First-principles data

[DFT (PBEsol)] Zr2N2O (I4/mmm), +3% equibiaxial strain in (100), other strain components zero (remark: without LO-TO splitting): highest zone-center phonon frequency = 655 cm⁻¹
[SevenNet-l3i5 (machine-learned potential)] SrPt2Ga3 (P6/mmm) (remark: without LO-TO splitting): highest zone-center phonon frequency = 218 cm⁻¹
[DFT (PBEsol)] V2Co3Ni (Cmmm), at a pressure of 2.5 GPa (remark: without LO-TO splitting): highest zone-center phonon frequency = 317 cm⁻¹
[DFT (r2SCAN)] SrAl2(P2O7)2 (P-1) (remark: without LO-TO splitting): highest zone-center phonon frequency = 1266 cm⁻¹
[PBEsol+U] CuMnO3 (P-1) (remark: without LO-TO splitting): highest zone-center phonon frequency = 679 cm⁻¹
[PET-OMat-S (machine-learned potential)] platinum monoboride (P6_3/mmc) (remark: without LO-TO splitting): highest zone-center phonon frequency = 793 cm⁻¹
[CHGNet 0.3.0 (machine-learned potential)] Cd3HgSb4As4 (R3m), +4.5% biaxial strain in the (0001) plane (remark: doubtful: it relaxed to a cell whose proportions differ from the given one's by over 8%; without LO-TO splitting): highest zone-center phonon frequency = 146 cm⁻¹
[DFT (r2SCAN)] ordered Ga0.8Al0.2As0.6Sb0.4 (R3m), (10-10) plane strained biaxially by -2.4% (remark: without LO-TO splitting): highest zone-center phonon frequency = 380 cm⁻¹
[DFT (PBEsol)] K2InBiI6 (R-3) (remark: without LO-TO splitting): highest zone-center phonon frequency = 108 cm⁻¹
[hybrid DFT (HSE06)] SrTiF5 (C2/c) (remark: without LO-TO splitting): highest zone-center phonon frequency = 575 cm⁻¹
[DFT (r2SCAN)] FrLaF4 (Pnma) (remark: without LO-TO splitting): highest zone-center phonon frequency = 403 cm⁻¹
[PET-OMat-S (machine-learned potential)] PdAuSn (R3m) (remark: without LO-TO splitting): highest zone-center phonon frequency = 144 cm⁻¹
[DFT (r2SCAN)] ordered MgSn0.5Si0.5P2 (I-4) (remark: without LO-TO splitting): highest zone-center phonon frequency = 461 cm⁻¹
[PET-OMat-S (machine-learned potential)] RuRhAl4 (Cmmm) (remark: without LO-TO splitting): highest zone-center phonon frequency = 406 cm⁻¹
[PET-OMAD-S (machine-learned potential)] cubic perovskite BaMoO3 (Pm-3m), -3% uniaxial strain along [111] (remark: without LO-TO splitting): highest zone-center phonon frequency = 562 cm⁻¹
[MACE-MPA-0 (machine-learned potential)] HfNb5WN7 (I4mm) (remark: without LO-TO splitting): highest zone-center phonon frequency = 590 cm⁻¹